Simulation summary

Hg6S3Se2Te [#8] by PBEsol -> unit cell volume (24 atoms) 673.0 Å³, volume per atom 28.04 Å³